crystal, symmetry, theory, remark, result
Cu6Sn5 (001)/HgCdTe2 (100) [zincblende (110)], -, r2SCAN+rVV10, -, minimum distance across the interface d_min 2.51 Å; interface dipole (ID) -0.157 eV
cubic NbMo, "Pm-3m, No. 221", r2SCAN meta-GGA, -, net spin moment 0.00 μB/atom
cubic Mg5Pd10Si16, "F-43m, No. 216", r2SCAN meta-GGA, without LO-TO splitting, highest Γ-point phonon frequency 489 cm⁻¹
triclinic Na2CoSi4O10, "P-1, No. 2", r2SCAN+U shifted to the HSE06 gap, -, refractive index in the long-wavelength limit 1.57; high-frequency dielectric constant ε∞ 2.46; n at 589 nm 1.58; long-wavelength birefringence 0.017; birefringence value (Δn) at λ = 589 nm 0.018; Vd 61